Calculated properties

1. Y4PtAsSe2 (space group No. 10): r2SCAN interband ε2 (0.5 eV) 45, interband ε2 (0.75 eV) 24, interband ε2 (1 eV) 8.9, interband ε2 (1.25 eV) 5.2, interband ε2 (1.5 eV) 4.6, interband ε2 (2 eV) 2.9
2. Ba4ScWReO12 (space group No. 160): r2SCAN field gradient Vzz (Sc) 0.63 ×10²¹ V/m², field gradient's asymmetry (Sc) 0.00, quadrupole coupling size (Sc) 3.35 MHz, highest NQR line (Sc) 0.718 MHz, field gradient Vzz (W) 8.35 ×10²¹ V/m², field gradient's asymmetry (W) 0.00
3. LiSrSb (space group Pnma), at 300 K: r2SCAN+rVV10 cubic forces at classical thermal displacements percent of harmonic 18, four phonon percent of heat carrying phonons scattering 20, tunnelling percent of conductivity 3
4. Fe4Al3 (space group I4/mmm), (001) surface: r2SCAN adsorption energy of H by r2SCAN -0.06 eV, adsorption energy of CH3 by r2SCAN 0.32 eV, adsorption energy of H less that of CH3 by r2SCAN -0.39 eV